Within DFT (r2SCAN), Sr2OsO6 [No. 14] is found to have a volume of 15.2 A^3/atom.
A neutral B vacancy (site 2 of 5) in Ga2AlB5N8 [Pm] (32-atom cell, from the pure elements) was studied in DFT (r2SCAN), where its E_f equals 6.43 eV.